With r²SCAN+rVV10, we obtain for Pbcn Mo2C(010) on Fddd RuAl2(001) a shortest distance across of 2.06 Å and an interface dipole of -0.06 eV.